Calculated properties

We ran DFT-r2SCAN on GdTh2B6C3 (space group P6/mmm) and found that its magnetic moment is 7.14 μB per formula unit.